DFT results

According to MACE-MPA-0 (machine-learned potential), the rubidium thallium tantalum selenide Rb2TlTaSe4 in No. 121 has a lowest q = 0 optical phonon frequency ν_opt (minus sign if imaginary) of 17.45 cm⁻¹.
At the MACE-MPA-0 (machine-learned potential) level, AuAg3 intermetallic in No. 139 shows a lowest q = 0 optical phonon frequency ν_opt (minus sign if imaginary) of 83.54 cm⁻¹.
At the r²SCAN+rVV10 level, Sn2PtS3Se3 in Cm (at 1 GPa) shows a lowest q = 0 optical phonon frequency ν_opt (minus sign if imaginary) of 56.36 cm⁻¹.
At the PBEsol level, La2AsSe in R-3m shows a lowest q = 0 optical phonon frequency ν_opt (minus sign if imaginary) of 104.1 cm⁻¹, a basal-plane ρe-ph at 300 K of 18.09 μΩ·cm, a phonon-limited resistivity along the c axis at 300 K of 17.50 μΩ·cm, an EPC constant λ of 0.238 and an electronic MFP λe (T = 300 K) of 10.64 nm.
According to LDA, the magnesium gallium nitride Mg6Ga2N in No. 225 has a lowest q = 0 optical phonon frequency ν_opt (minus sign if imaginary) of 80.74 cm⁻¹.
At the PBEsol level, Ba4SeTe3 in No. 47 (pressurized to 3 GPa) shows a lowest q = 0 optical phonon frequency ν_opt (minus sign if imaginary) of 38.69 cm⁻¹, an average high-frequency dielectric constant of 6.506 and a long-wavelength refractive index n∞ averaged over polarisation directions of 2.551.
At the MACE-MPA-0 (machine-learned potential) level, Si6GeC5 in P31m (+3% shear strain between [1-100] and [0001]) shows a lowest q = 0 optical phonon frequency ν_opt (minus sign if imaginary) of 163.1 cm⁻¹.
At the r²SCAN+D4 level, CdBaCO3F2 in No. 176 (lattice parameters set to BaZnCO3F2 values) shows a lowest q = 0 optical phonon frequency ν_opt (minus sign if imaginary) of 72.40 cm⁻¹, an average high-frequency dielectric constant of 2.959, a long-wavelength refractive index n∞ averaged over polarisation directions of 1.720 and a Δn (ne − no) of -0.105.
At the r2SCAN level, Be2STe in I-42d (+1.2% biaxial strain in the (001) plane) shows a lowest q = 0 optical phonon frequency ν_opt (minus sign if imaginary) of 126.7 cm⁻¹, an average high-frequency dielectric constant of 6.142, a long-wavelength refractive index n∞ averaged over polarisation directions of 2.478 and a Δn (ne − no) of -0.011.
At the PBEsol level, AlIn2PSb2 in No. 8 (pressurized to 1 GPa) shows a lowest q = 0 optical phonon frequency ν_opt (minus sign if imaginary) of 44.10 cm⁻¹.
At the HSE06 level, Pd3In intermetallic in No. 221 (+0.75% biaxial strain parallel to (111)) shows a lowest q = 0 optical phonon frequency ν_opt (minus sign if imaginary) of 114.3 cm⁻¹.
At the PBEsol level, Co4PtAl5 in P4/mmm (+3.38% shear strain between [110] and [001]) shows a lowest q = 0 optical phonon frequency ν_opt (minus sign if imaginary) of 56.91 cm⁻¹.
At the PBEsol level, NaNCO in No. 160 (pressurized to 5 GPa) shows a lowest q = 0 optical phonon frequency ν_opt (minus sign if imaginary) of 152.1 cm⁻¹.
According to N12, InGa2Sb3 in P63mc has a lowest q = 0 optical phonon frequency ν_opt (minus sign if imaginary) of 21.88 cm⁻¹.
According to PET-MAD-S 1.6 (machine-learned potential), the titanium tantalum indium carbide Ti3TaIn2C2 in No. 156 has a lowest q = 0 optical phonon frequency ν_opt (minus sign if imaginary) of 46.78 cm⁻¹.
According to HISS, RaCd2Bi2 intermetallic in No. 164 has a lowest q = 0 optical phonon frequency ν_opt (minus sign if imaginary) of 32.11 cm⁻¹.
At the PET-OMat-S (machine-learned potential) level, SrYAu2Zn2 intermetallic in No. 164 shows a lowest q = 0 optical phonon frequency ν_opt (minus sign if imaginary) of 56.13 cm⁻¹.
According to HSE12s+SOC, CaLiYIn intermetallic in No. 216 (lattice parameters set to CaLiScIn values) has a lowest q = 0 optical phonon frequency ν_opt (minus sign if imaginary) of 133.0 cm⁻¹.
At the HSE06 level, Ca2Ag3Au intermetallic in No. 166 shows a lowest q = 0 optical phonon frequency ν_opt (minus sign if imaginary) of 54.60 cm⁻¹.
At the PBEsol level, the vanadium ruthenium arsenide VRuAs in No. 216 shows a lowest q = 0 optical phonon frequency ν_opt (minus sign if imaginary) of 213.8 cm⁻¹, an isotropic average of the lattice thermal conductivity tensor at 300 K of 28.17 W/(m·K) and a Tr(κL)/3 at 300 K with zero isotopic mass variance of 29.04 W/(m·K).
According to r2SCAN, the sodium lithium zirconium selenide NaLiZrSe3 in No. 12 (-1.6% biaxial strain parallel to (001)) has a lowest q = 0 optical phonon frequency ν_opt (minus sign if imaginary) of 65.93 cm⁻¹.
At the HSE06 level, NbAu intermetallic in No. 51 shows a lowest q = 0 optical phonon frequency ν_opt (minus sign if imaginary) of 60.60 cm⁻¹.
At the SevenNet-l3i5 (machine-learned potential) level, the hafnium niobium tin carbide HfNbSnC in No. 164 shows a lowest q = 0 optical phonon frequency ν_opt (minus sign if imaginary) of 41.33 cm⁻¹.
At the HSE06 level, CaMgZnAl intermetallic in No. 216 shows a lowest q = 0 optical phonon frequency ν_opt (minus sign if imaginary) of 113.8 cm⁻¹.
At the PBEsol level, InGaZnO4 in R3m shows a lowest q = 0 optical phonon frequency ν_opt (minus sign if imaginary) of 86.71 cm⁻¹.
At the r2SCAN level, FeSi in Pm-3m (+2% biaxial strain in the (111) plane, other dimensions held) shows a lowest q = 0 optical phonon frequency ν_opt (minus sign if imaginary) of 288.2 cm⁻¹.
At the PET-OMat-S (machine-learned potential) level, Mg3ZnS2Te2 in R3m shows a lowest q = 0 optical phonon frequency ν_opt (minus sign if imaginary) of 27.44 cm⁻¹.
At the SevenNet-l3i5 (machine-learned potential) level, Er2SbO2 in No. 139 shows a lowest q = 0 optical phonon frequency ν_opt (minus sign if imaginary) of 54.59 cm⁻¹.
At the PET-OMat-S (machine-learned potential) level, the magnesium cobalt silicide Mg2Co2Si3 in No. 12 shows a lowest q = 0 optical phonon frequency ν_opt (minus sign if imaginary) of 162.2 cm⁻¹.
According to r2SCAN, TaNbAs4 in Cm (+3% uniaxial strain along [001]) has a lowest q = 0 optical phonon frequency ν_opt (minus sign if imaginary) of 125.0 cm⁻¹.
At the r2SCAN level, the potassium niobium sulfide KNbS3 in No. 148 shows a lowest q = 0 optical phonon frequency ν_opt (minus sign if imaginary) of 75.66 cm⁻¹, an average high-frequency dielectric constant of 6.771 and a long-wavelength refractive index n∞ averaged over polarisation directions of 2.602.
At the PET-MAD-S 1.6+D3(BJ) (machine-learned potential) level, C11H6ClO3P in No. 2 (pressurized to 3 GPa) shows a lowest q = 0 optical phonon frequency ν_opt (minus sign if imaginary) of 66.16 cm⁻¹.